At the r2SCAN meta-GGA level, the Mössbauer signal from 197Au nuclei in cubic Co₄AuSe₈ (space group F4̄3m) shows a quadrupolar splitting for Au of 0.00 mm/s.